AlNaP$_{2}$S$_{6}$ [Fdd2] was studied in r²SCAN, where its vibrational entropy (50 K) equals 23 J/(mol K), its vibrational entropy (100 K) equals 76 J/(mol K), its vibrational entropy (200 K) equals 177 J/(mol K), its vibrational entropy (298 K) equals 255 J/(mol K), its vibrational entropy (600 K) equals 414 J/(mol K) and its vibrational entropy (1000 K) equals 537 J/(mol K).

Within r2SCAN+U, manganese niobate (MnNb2O6) [Pbcn] is found to have a vibrational entropy (50 K) of 8.1 J/(mol K), a vibrational entropy (100 K) of 36.0 J/(mol K), a vibrational entropy (200 K) of 106.2 J/(mol K), a vibrational entropy (298 K) of 167.4 J/(mol K), a vibrational entropy (600 K) of 300.6 J/(mol K) and a vibrational entropy (1000 K) of 409.5 J/(mol K).

GaSrLiN$_{2}$ [C2/m] was studied in r²SCAN, where its vibrational entropy (50 K) equals 7.0 J/(mol K), its vibrational entropy (100 K) equals 26.5 J/(mol K), its vibrational entropy (200 K) equals 67.5 J/(mol K), its vibrational entropy (298 K) equals 102.5 J/(mol K), its vibrational entropy (600 K) equals 178.5 J/(mol K) and its vibrational entropy (1000 K) equals 239.5 J/(mol K).

Within r²SCAN, Er2ZnS4 [Pnma] is found to have a vibrational entropy (50 K) of 28.0 J/(mol K), a vibrational entropy (100 K) of 78.4 J/(mol K), a vibrational entropy (200 K) of 165.2 J/(mol K), a vibrational entropy (298 K) of 227.5 J/(mol K), a vibrational entropy (600 K) of 343.7 J/(mol K) and a vibrational entropy (1000 K) of 431.9 J/(mol K).

Ca2PI [R-3m] was studied in r2SCAN+rVV10, where its vibrational entropy (50 K) equals 18.0 J/(mol K), its vibrational entropy (100 K) equals 52.0 J/(mol K), its vibrational entropy (200 K) equals 105.6 J/(mol K), its vibrational entropy (298 K) equals 142.0 J/(mol K), its vibrational entropy (600 K) equals 209.6 J/(mol K) and its vibrational entropy (1000 K) equals 260.0 J/(mol K).

Within r²SCAN, InBS$_{2}$ [R$\bar{3}$m] is found to have a vibrational entropy (50 K) of 23.6 J/(mol K), a vibrational entropy (100 K) of 49.2 J/(mol K), a vibrational entropy (200 K) of 88.8 J/(mol K), a vibrational entropy (298 K) of 118.4 J/(mol K), a vibrational entropy (600 K) of 179.6 J/(mol K) and a vibrational entropy (1000 K) of 228.8 J/(mol K).

Within r2SCAN+rVV10, Zn$_{3}$CdSe$_{4}$ [Amm2] is found to have a vibrational entropy (50 K) of 45.6 J/(mol K), a vibrational entropy (100 K) of 117.6 J/(mol K), a vibrational entropy (200 K) of 228.8 J/(mol K), a vibrational entropy (298 K) of 303.2 J/(mol K), a vibrational entropy (600 K) of 438.4 J/(mol K) and a vibrational entropy (1000 K) of 540.0 J/(mol K).

Sc$_{2}$Rb$_{3}$Cl$_{9}$ [R$\bar{3}$c] was studied in r2SCAN+rVV10, where its vibrational entropy (50 K) equals 99 J/(mol K), its vibrational entropy (100 K) equals 235 J/(mol K), its vibrational entropy (200 K) equals 428 J/(mol K), its vibrational entropy (298 K) equals 557 J/(mol K), its vibrational entropy (600 K) equals 794 J/(mol K) and its vibrational entropy (1000 K) equals 970 J/(mol K).

Ga$_{2}$Mg$_{2}$CaN$_{4}$ [Cm] was studied in r²SCAN, where its vibrational entropy (50 K) equals 6.3 J/(mol K), its vibrational entropy (100 K) equals 32.4 J/(mol K), its vibrational entropy (200 K) equals 99.9 J/(mol K), its vibrational entropy (298 K) equals 160.2 J/(mol K), its vibrational entropy (600 K) equals 294.3 J/(mol K) and its vibrational entropy (1000 K) equals 403.2 J/(mol K).

Within r2SCAN+rVV10, UMgBa$_{3}$S$_{6}$ [R$\bar{3}$c] is found to have a vibrational entropy (50 K) of 44 J/(mol K), a vibrational entropy (100 K) of 132 J/(mol K), a vibrational entropy (200 K) of 276 J/(mol K), a vibrational entropy (298 K) of 375 J/(mol K), a vibrational entropy (600 K) of 560 J/(mol K) and a vibrational entropy (1000 K) of 700 J/(mol K).

TiP-type zirconium monoarsenide (ZrAs) was studied in r²SCAN, where its vibrational entropy (50 K) equals 4.6 J/(mol K), its vibrational entropy (100 K) equals 19.0 J/(mol K), its vibrational entropy (200 K) equals 45.0 J/(mol K), its vibrational entropy (298 K) equals 63.2 J/(mol K), its vibrational entropy (600 K) equals 96.8 J/(mol K) and its vibrational entropy (1000 K) equals 122.0 J/(mol K).

Ba$_{4}$KSb$_{3}$O [I4/mcm] was studied in r2SCAN+rVV10, where its vibrational entropy (50 K) equals 77.4 J/(mol K), its vibrational entropy (100 K) equals 183.6 J/(mol K), its vibrational entropy (200 K) equals 320.4 J/(mol K), its vibrational entropy (298 K) equals 405.9 J/(mol K), its vibrational entropy (600 K) equals 559.8 J/(mol K) and its vibrational entropy (1000 K) equals 674.1 J/(mol K).

Within r2SCAN+rVV10, vacancy-ordered double perovskite Cs2PtBr6 [Fm-3m] is found to have a vibrational entropy (50 K) of 90.0 J/(mol K), a vibrational entropy (100 K) of 197.1 J/(mol K), a vibrational entropy (200 K) of 333.9 J/(mol K), a vibrational entropy (298 K) of 420.3 J/(mol K), a vibrational entropy (600 K) of 575.1 J/(mol K) and a vibrational entropy (1000 K) of 689.4 J/(mol K).

Within r2SCAN+U, K2Co3V2O8(OH)2 [C2/m] is found to have a vibrational entropy (50 K) of 23 J/(mol K), a vibrational entropy (100 K) of 93 J/(mol K), a vibrational entropy (200 K) of 243 J/(mol K), a vibrational entropy (298 K) of 367 J/(mol K), a vibrational entropy (600 K) of 635 J/(mol K) and a vibrational entropy (1000 K) of 855 J/(mol K).

YCuZrS4 [Imma] was studied in r²SCAN, where its vibrational entropy (50 K) equals 20.3 J/(mol K), its vibrational entropy (100 K) equals 65.8 J/(mol K), its vibrational entropy (200 K) equals 150.5 J/(mol K), its vibrational entropy (298 K) equals 211.4 J/(mol K), its vibrational entropy (600 K) equals 328.3 J/(mol K) and its vibrational entropy (1000 K) equals 415.8 J/(mol K).

BiCr3(BO3)4 [R32] was studied in r2SCAN+U, where its vibrational entropy (50 K) equals 14 J/(mol K), its vibrational entropy (100 K) equals 58 J/(mol K), its vibrational entropy (200 K) equals 170 J/(mol K), its vibrational entropy (298 K) equals 278 J/(mol K), its vibrational entropy (600 K) equals 536 J/(mol K) and its vibrational entropy (1000 K) equals 762 J/(mol K).